DFT results

Hole transport in tin tetraborate (Pmn21) was studied in r2SCAN + SOC, where its S (900 K, doping 1e+18 cm⁻³) equals 738 μV K⁻¹, its S (900 K, doping 1e+19 cm⁻³) equals 540 μV K⁻¹, its S (900 K, doping 1e+20 cm⁻³) equals 345 μV K⁻¹ and its S (900 K, doping 1e+21 cm⁻³) equals 171 μV K⁻¹.
Hole transport in SrNb2O3(PO4)2 (R-3m) was studied in r2SCAN + SOC, where its S (900 K, doping 1e+18 cm⁻³) equals 824 μV K⁻¹, its S (900 K, doping 1e+19 cm⁻³) equals 625 μV K⁻¹, its S (900 K, doping 1e+20 cm⁻³) equals 427 μV K⁻¹ and its S (900 K, doping 1e+21 cm⁻³) equals 228 μV K⁻¹.
Hole transport in Ag2CdGeTeSe3 (Cm) was studied in r2SCAN + SOC (remark: The undoped crystal's own electrons and holes change the coefficient by 10 μV/K or more up to 10¹⁸ per cm³ at 300 K, up to 10¹⁹ at 600 K and up to 10²⁰ at 900 K, and the second set's often at heavier doping and lower temperature too. Those values, of which some even have their sign reversed, hang on the gap, and on giving electrons and holes the same relaxation time. r2SCAN usually makes a gap too narrow. HSE06 gives these bands a gap of 0.65 eV), where its S (900 K, doping 1e+18 cm⁻³) equals -74 μV K⁻¹, its S (900 K, doping 1e+19 cm⁻³) equals 18 μV K⁻¹, its S (900 K, doping 1e+20 cm⁻³) equals 270 μV K⁻¹ and its S (900 K, doping 1e+21 cm⁻³) equals 132 μV K⁻¹.
Hole transport in Ba2PtH6 (Cmce) was studied in HSE06 + SOC, where its S (900 K, doping 1e+18 cm⁻³) equals 784 μV K⁻¹, its S (900 K, doping 1e+19 cm⁻³) equals 586 μV K⁻¹, its S (900 K, doping 1e+20 cm⁻³) equals 387 μV K⁻¹ and its S (900 K, doping 1e+21 cm⁻³) equals 182 μV K⁻¹.
Within r2SCAN + SOC, hole transport in Sr2Ti6O11N2 (Cm) (remark: The holes are so heavy that they may hop rather than move in bands, which the calculation assumes) is found to have a S (900 K, doping 1e+18 cm⁻³) of 809 μV K⁻¹, a S (900 K, doping 1e+19 cm⁻³) of 611 μV K⁻¹, a S (900 K, doping 1e+20 cm⁻³) of 413 μV K⁻¹ and a S (900 K, doping 1e+21 cm⁻³) of 219 μV K⁻¹.
Hole transport in Ag2GeP2 (I-42d) was studied in r2SCAN + SOC (remark: The undoped crystal's own electrons and holes change the coefficient by 10 μV/K or more up to 10¹⁹ per cm³ at 300 K, up to 10¹⁹ at 600 K and up to 10²⁰ at 900 K, and the second set's often at heavier doping and lower temperature too. Those values, of which some even have their sign reversed, hang on the overlap, and on giving electrons and holes the same relaxation time. r2SCAN can close a real gap. HSE06 gives these bands a gap of 0.19 eV), where its S (900 K, doping 1e+18 cm⁻³) equals -12 μV K⁻¹, its S (900 K, doping 1e+19 cm⁻³) equals 16 μV K⁻¹ and its S (900 K, doping 1e+20 cm⁻³) equals 92 μV K⁻¹.
Within HSE06 + SOC, free carriers (electrons) in GeSi7O16 (P3121) is found to have a S (900 K, doping 1e+18 cm⁻³) of -558 μV K⁻¹, a S (900 K, doping 1e+19 cm⁻³) of -361 μV K⁻¹ and a S (900 K, doping 1e+20 cm⁻³) of -177 μV K⁻¹.
Free carriers (electrons) in LiNdGe (P-62m) was studied in HSE06, where its S (900 K, doping 1e+18 cm⁻³) equals -33 μV K⁻¹, its S (900 K, doping 1e+19 cm⁻³) equals -39 μV K⁻¹, its S (900 K, doping 1e+20 cm⁻³) equals -71 μV K⁻¹ and its S (900 K, doping 1e+21 cm⁻³) equals -31 μV K⁻¹.